DFT results

* tetragonal TaRhCoAl in P4mm: r2SCAN formation energy -0.6 eV per atom
* tetragonal MgZn2O3 in I-4m2: WC formation energy -1.9 eV per atom
* triclinic Pr4Ir6Ge10H in P1, without spin polarization: r2SCAN formation energy -0.8 eV per atom
* cubic YB6 in Pm-3m: PBEsol formation energy -0.4 eV per atom
* trigonal CsTlO in P3m1: r²SCAN+rVV10 formation energy -1.0 eV per atom
* cubic YbYIr4 in F-43m: r2SCAN formation energy -0.8 eV per atom
* HfTa4C5 in R-3m: r2SCAN formation energy -0.8 eV per atom
* tetragonal GdZrSb in I4/mmm: r2SCAN formation energy -0.9 eV per atom
* cubic PbP in Fm-3m: r2SCAN formation energy 0.1 eV per atom
* La2O2Te in I4/mmm: r2SCAN formation energy -3.3 eV per atom
* tetragonal TiNbC2 in I41/amd: r2SCAN formation energy -0.9 eV per atom
* Ga2YN3 in I-4m2: PET-OMAD-S (machine-learned potential) formation energy -0.8 eV per atom
* tetragonal CaCuO2 in P4/mmm: rev-vdW-DF2 formation energy -2.0 eV per atom
* NaHgP in P63/mmc: r2SCAN formation energy -0.3 eV per atom
* tetragonal BaSmBi in I4/mmm: r2SCAN formation energy -0.9 eV per atom
* cubic Li2CdSb in F-43m: r2SCAN formation energy -0.3 eV per atom